DFT results

ScAl2N3 (I-4m2), -2.25% uniaxial strain along [100] | r²SCAN | lowest q = 0 optical phonon frequency ν_opt (minus sign if imaginary) 204.2 cm^-1 | Tr(κ_L)/3 at 300 K 98.98 W/m·K | κ_L perpendicular to c at 300 K 123.9 W/m·K | isotopically pure lattice thermal conductivity κ_pure at 300 K, averaged over x, y and z 99.06 W/m·K
Pt₂AuZn₃ intermetallic (P4/mmm), at 3 GPa | HISS | lowest q = 0 optical phonon frequency ν_opt (minus sign if imaginary) 49.99 cm^-1
Sc2Ru3Pt (R-3m) | PBEsol | lowest q = 0 optical phonon frequency ν_opt (minus sign if imaginary) 74.37 cm^-1
Y₂RuZn intermetallic (P4/mmm) | HSE06 | lowest q = 0 optical phonon frequency ν_opt (minus sign if imaginary) 99.01 cm^-1
Ni7Co (R-3m) | EAM (force field) | lowest q = 0 optical phonon frequency ν_opt (minus sign if imaginary) 91.60 cm^-1
Sr₄Ir₄Ga₂SnGe (I4mm) | PET-OMAD-S (machine-learned potential) | lowest q = 0 optical phonon frequency ν_opt (minus sign if imaginary) 52.26 cm^-1
Cr₄Ru intermetallic (I4/m), +1% biaxial strain in the (001) plane | PET-OMAD-S (machine-learned potential) | lowest q = 0 optical phonon frequency ν_opt (minus sign if imaginary) 152.5 cm^-1
Zr₄V₅ intermetallic (I4/mmm) | PET-OMat-S (machine-learned potential) | lowest q = 0 optical phonon frequency ν_opt (minus sign if imaginary) 49.99 cm^-1
Mn₂FeAl₃ intermetallic (P4/mmm) | SevenNet-0 (machine-learned potential) | lowest q = 0 optical phonon frequency ν_opt (minus sign if imaginary) 127.3 cm^-1
LiNbO3-type ZnSnO₃ (R3c) | r²SCAN | lowest q = 0 optical phonon frequency ν_opt (minus sign if imaginary) 109.9 cm^-1 | Tr(κ_L)/3 at 300 K 8.271 W/m·K | κ_L perpendicular to c at 300 K 7.936 W/m·K | lattice contribution to the c-axis thermal conductivity at 300 K 8.942 W/m·K | isotopically pure lattice thermal conductivity κ_pure at 300 K, averaged over x, y and z 8.382 W/m·K
magnesium palladium oxide Mg₂PdO₄ (Cmmm) | PBEsol | lowest q = 0 optical phonon frequency ν_opt (minus sign if imaginary) 167.4 cm^-1 | one-third of the trace of the high-frequency dielectric tensor 4.839 | n_avg (long-wavelength limit, mean over directions) 2.200
niobium palladium silicide Nb₂PdSi₂ (Immm) | PET-OMAD-S (machine-learned potential) | lowest q = 0 optical phonon frequency ν_opt (minus sign if imaginary) 112.1 cm^-1
L12 HfIr₃ | PET-OMat-S (machine-learned potential) | lowest q = 0 optical phonon frequency ν_opt (minus sign if imaginary) 123.6 cm^-1
In2S3 (R-3c), -1% biaxial strain in the (11-20) plane | HSE06 | lowest q = 0 optical phonon frequency ν_opt (minus sign if imaginary) 64.63 cm^-1
hexagonal diamond (C) | PET-OMAD-S (machine-learned potential) | lowest q = 0 optical phonon frequency ν_opt (minus sign if imaginary) 497.4 cm^-1 | Tr(κ_L)/3 at 300 K 1597 W/m·K | κ_L perpendicular to c at 300 K 1651 W/m·K | lattice contribution to the c-axis thermal conductivity at 300 K 1490 W/m·K | isotopically pure lattice thermal conductivity κ_pure at 300 K, averaged over x, y and z 1991 W/m·K; vs measured: C (diamond, Fd-3m): thermal conductivity 2000 W/(m K) (293 K); C (graphite, P63/mmc): thermal conductivity 2000 W/(m K) (in the basal plane, 298 K, HOPG), thermal conductivity 0.06 W/(cm K), or 6 W/(m K) (along c, 298 K)
TiTaMnNi (F-43m), -0.5% biaxial strain in the (001) plane | HSE06 | lowest q = 0 optical phonon frequency ν_opt (minus sign if imaginary) 161.2 cm^-1
PtAg₃ intermetallic (Pm3̄m), +3% uniaxial strain along [111] | EAM (force field) | lowest q = 0 optical phonon frequency ν_opt (minus sign if imaginary) 90.60 cm^-1
InGa₂BSb₃P (Cm), -1% biaxial strain in the (010) plane | r²SCAN | lowest q = 0 optical phonon frequency ν_opt (minus sign if imaginary) 32.16 cm^-1
SrCO₃ (R3m) | PBEsol | lowest q = 0 optical phonon frequency ν_opt (minus sign if imaginary) 117.5 cm^-1 | one-third of the trace of the high-frequency dielectric tensor 2.908 | n_avg (long-wavelength limit, mean over directions) 1.705 | Δn (n_e − n_o) -0.209; vs measured: SrCO3 (Pnma): refractive index 1.61 (at 589 nm); SrCO3 (strontianite, Pnma): size of the birefringence 0.148 (at 589 nm)
rubidium potassium indium chloride RbK₂InCl₄ (P2/m) | PBEsol | lowest q = 0 optical phonon frequency ν_opt (minus sign if imaginary) 34.75 cm^-1
Ti6ZnGa (Pm-3) | SOGGA | lowest q = 0 optical phonon frequency ν_opt (minus sign if imaginary) 149.8 cm^-1
Ba₂GaAl intermetallic (R3m), +1.5% biaxial strain in the (0001) plane | HSE06 | lowest q = 0 optical phonon frequency ν_opt (minus sign if imaginary) 52.56 cm^-1
Ge₃AsP₂ (C2/m) | rVV10 | lowest q = 0 optical phonon frequency ν_opt (minus sign if imaginary) 64.38 cm^-1
TiCu₂Sn intermetallic (I4/mmm) | PBEsol | lowest q = 0 optical phonon frequency ν_opt (minus sign if imaginary) 106.8 cm^-1
magnesium indium gallium oxide Mg₂In₃GaO₈ (R3̄m), -3.6% biaxial strain in the (11-20) plane, other dimensions held | PBEsol | lowest q = 0 optical phonon frequency ν_opt (minus sign if imaginary) 77.09 cm^-1 | one-third of the trace of the high-frequency dielectric tensor 3.898 | n_avg (long-wavelength limit, mean over directions) 1.974
In5AlP6 (R3) | PBEsol | lowest q = 0 optical phonon frequency ν_opt (minus sign if imaginary) 53.34 cm^-1
magnesium aluminum titanium oxide MgAl₂TiO₆ (R3), -1.2% uniaxial strain along [0001] | MACE-MPA-0 (machine-learned potential) | lowest q = 0 optical phonon frequency ν_opt (minus sign if imaginary) 228.7 cm^-1
Al₅PSb₄ (Imm2) | PBEsol | lowest q = 0 optical phonon frequency ν_opt (minus sign if imaginary) 53.59 cm^-1
magnesium zinc telluride MgZn₂Te₃ (Cmc2₁) | r²SCAN | lowest q = 0 optical phonon frequency ν_opt (minus sign if imaginary) 42.06 cm^-1 | one-third of the trace of the high-frequency dielectric tensor 6.611 | n_avg (long-wavelength limit, mean over directions) 2.571
gallium aluminum antimonide Ga₄Al₃Sb₇ (R3m) | PBEsol | lowest q = 0 optical phonon frequency ν_opt (minus sign if imaginary) 26.63 cm^-1 | Tr(κ_L)/3 at 300 K 23.81 W/m·K | κ_L perpendicular to c at 300 K 25.87 W/m·K | lattice contribution to the c-axis thermal conductivity at 300 K 19.69 W/m·K | isotopically pure lattice thermal conductivity κ_pure at 300 K, averaged over x, y and z 24.24 W/m·K
SrSc2HfO6 (R3) | r²SCAN | lowest q = 0 optical phonon frequency ν_opt (minus sign if imaginary) 115.8 cm^-1
Si₃Ge₂Sn (I4̄m2) | GFN1-xTB (tight binding) | lowest q = 0 optical phonon frequency ν_opt (minus sign if imaginary) 50.86 cm^-1